Calculated properties

- Tl2ZnF4 [I4/mmm, no. 139]: r2SCAN conventional cell volume 234.5 Å³, number of formula units Z 2, volume per atom 16.75 Å³
- ZnTi2GeS6 [Pmn21, no. 31]: r²SCAN+rVV10 unit cell volume 415.4 Å³, number of atoms in the cell 20, volume per atom 20.77 Å³
- RhAl3 [Pm-3m]: PBE conventional cell volume 58.17 Å³, number of atoms in the cell 4, volume per atom 14.54 Å³
- Cu3S2Se [P-6m2, no. 187]: PBEsol unit cell volume 208.5 Å³, number of atoms in the cell 12
- YIrO3 [Pnma, no. 62]: HSE06 cell volume (20 atoms) 228.8 Å³, volume per atom 11.44 Å³
- Sc4Zn6SiGe [Fmm2, no. 42]: PBEsol unit-cell volume 792.0 Å³, number of formula units Z 4
- NaNi2AlO6 [C2/m, no. 12]: PBEsol unit-cell volume 228.2 Å³, number of atoms in the cell 20
- NaAg2AlBr6 [Fm-3m, no. 225]: r2SCAN volume of the unit cell 1121 Å³, number of formula units Z 4